compound	functional	remark	result
HfSSe on WTe2	r2SCAN+rVV10 with HSE06 band edges	unreliable, as it has next to no gap; this method failed a lab check: barrier for holes	VBO (WTe<sub>2</sub> relative to HfSSe) 1.372 eV
bilayer with MoTe<sub>2</sub> on top of In2Se3-up	r2SCAN+rVV10 with HSE06 band edges	unreliable, as it has next to no gap; this method failed a lab check: barrier for holes	VBO (In<sub>2</sub>Se<sub>3</sub>-up relative to MoTe<sub>2</sub>) -1.29 eV